{"formula": "K3ErSi2O7", "sg": "P63/mcm", "xc": "r2SCAN shifted to the HSE06 gap", "remark": "4f levels left out", "onset of direct absorption at 1 per μm [eV]": 6.41, "theoretical onset above band gap [eV]": 1.03, "onset of direct absorption at 10 per μm [eV]": 7.28, "direct absorption at 589 nm [per μm]": 0.00, "efficiency of an ideal solar cell 0.5 μm thick by direct absorption [%]": 0.0}
{"formula": "Sm2NiMnO6", "sg": "P21/c", "xc": "r2SCAN+U", "mean phonon frequency (Sm) [cm-1]": 137, "mean phonon frequency (Ni) [cm-1]": 240, "mean phonon frequency (Mn) [cm-1]": 350, "mean phonon frequency (O) [cm-1]": 429}
{"formula": "In2GeTe", "sg": "I-42d", "xc": "DFT-r2SCAN", "volume [Å³/atom]": 32.8}
{"formula": "Y8PdAg2", "sg": "C2/m", "xc": "DFT-r2SCAN", "resistivity times mean free path along worst axis [×10⁻¹⁶ Ω m²]": 38.0, "spin polarisation of current [%]": 20}
{"formula": "Tl2CrTi2S6", "sg": "P-1", "xc": "DFT-r2SCAN", "formation energy [eV/atom]": -1.17}
{"formula": "Sc2Rh2Zn", "sg": "C2/c", "xc": "DFT-r2SCAN", "volume [Å³/atom]": 17.3}
{"formula": "CaMnSnO4", "sg": "Pmc21", "case": "gap: own, wavelength: 589, thickness: 50", "xc": "r2SCAN+U with independent particles and r2SCAN+U's gap", "spread of the onset of absorption between polarisations [eV]": 0.24, "absorption coefficient at 589 nm [per μm]": 0.25, "limiting solar efficiency of a film 50 nm thick [%]": 1.3, "electronic permittivity by independent particles": 4.13}
{"formula": "SmOs2B2", "sg": "Fddd", "xc": "DFT-r2SCAN", "states at Fermi level with spin-orbit coupling [per eV per atom]": 0.32}
{"formula": "RbNaPtF6", "sg": "P312", "xc": "DFT-r2SCAN", "electron density of states mass [m_e]": 24, "effective density of conduction states at 300 K [per cm³]": 3e+21, "distance to the next conduction band [eV]": 0.00, "hole mass [m_e]": 28, "hole density of states mass [m_e]": 35, "effective density of valence states at 300 K [per cm³]": 5.2e+21}
{"formula": "BaSr3Hf2Se8", "sg": "Pm", "xc": "DFT-r2SCAN", "formation energy [eV/atom]": -1.93}
{"formula": "CaPtTeO6", "sg": "P-31c", "xc": "DFT-r2SCAN", "bulk modulus [GPa]": 115}
{"formula": "Ba2Sr2Zn3Si5", "sg": "P-6m2", "xc": "DFT-r2SCAN", "mean Bader charge (Ba) [e]": 1.20, "mean Bader charge (Sr) [e]": 1.40, "mean Bader charge (Zn) [e]": -0.20, "mean Bader charge (Si) [e]": -0.92}
{"formula": "orthorhombic perovskite CaCrO3", "xc": "r2SCAN+U", "field gradient Vzz (Ca) [×10²¹ V/m²]": 2.07, "field gradient's asymmetry (Ca)": 0.78, "quadrupole coupling size (Ca) [MHz]": 2.04, "highest NQR line (Ca) [MHz]": 0.409, "field gradient Vzz (Cr) [×10²¹ V/m²]": -6.34, "field gradient's asymmetry (Cr)": 0.45}
{"formula": "CoAl3", "sg": "P4/mmm", "xc": "PET-OMat-S (machine-learned potential)", "lowest optical phonon at the zone centre (negative if imaginary) [cm⁻¹]": 70.29}
{"formula": "Pd2PtCu5", "sg": "I4/mmm", "xc": "DFT-r2SCAN", "resistivity times mean free path along worst axis [×10⁻¹⁶ Ω m²]": 13.3}
{"formula": "Dy2O3", "sg": "Ia-3", "case": "Na on Dy's site, site 8a at 0 0 0, in the growth that favours it most", "xc": "r2SCAN with HSE06 band edges", "remark": "further charges may be stable", "formation energy with Fermi level in mid gap [eV]": 0.38}